1. Mo<sub>3</sub>WSeS<sub>7</sub> [Cm]: rVV10 energy of mixing from Mo3WS8 and Mo3WSe8 in the Imm2 structure -0.241 meV/atom